- Ca3Al2Sb4 [C2/c]: r²SCAN+rVV10 average Bader charge of Ca 1.43 e, average Bader charge of Al 1.76 e, average Bader charge of Sb -1.95 e
- RhVO4 [Cm], no spin: r²SCAN+U enthalpy of formation -1.77 eV/atom
- BiMgCo3O8 [R-3m]: r²SCAN+U energy offset between the first and second valence bands 0.08 eV
- Fe3 V2 Zn1 [No. 123]: DFT (r2SCAN) G 84.3 GPa, Young's modulus (Y) 208 GPa, Poisson's ratio 0.23, volumetric mass density 7.44 g/cm3, bulk modulus of elasticity 130 GPa, universal anisotropic index 0.31
- γ-Ca2GeO4, interstitial Ge (Ge_{i}): hybrid DFT (HSE06) (remark: further charges may be stable) E(+4/+2) - E_VBM 1.89 eV, E_CBM - E(+4/+2) 3.60 eV, E(+2/+1) - E_VBM 3.43 eV, E_CBM - E(+2/+1) 2.06 eV, E(+1/0) - E_VBM 3.89 eV, E_CBM - E(+1/0) 1.60 eV
- Al1 Au1 [No. 62], (010) surface, 5.3 Å slab: DFT (PBEsol) mean density of states in a window of roughly ±0.2 eV centred on E_F 0.304 states/eV per atom
- F5 Np1 [No. 15]: r²SCAN+rVV10 hull distance 43 meV/atom, crystal binding energy relative to isolated atoms 5.11 eV/atom, volumetric mass density 5.90 g/cm3, formation energy with SOC -3.581 eV/atom
- La4BBrCl4 [C2/m]: r²SCAN+rVV10 electron occupation of the 5d subshell per lanthanum atom 1.9, occupied La 5d band center relative to the Fermi level -2.62 eV, electron occupation of the 4f subshell per lanthanum atom 0.1, occupied La 4f band center relative to the Fermi level -2.78 eV, electron occupation of the 2p subshell per boron atom 2.4, occupied B 2p band center relative to the Fermi level -1.00 eV